HSE06 gives Ti2MnNi2CoAl2 in P-4m2 a cell volume V of 98.03 Å³ and a number of formula units Z of 1.

PBEsol predicts that rock-salt strontium sulphide in Fm-3m, No. 225 has a cell volume V (Z = 4) of 212.6 Å³ and a volume per atom of 26.57 Å³.